Calculated properties

At the DFT (r2SCAN) level, LaMnFeP₂ (I4̄m2, tetragonal) shows a resistivity–mean free path product along the worst axis of 54.2 ×10⁻¹⁶ Ω m².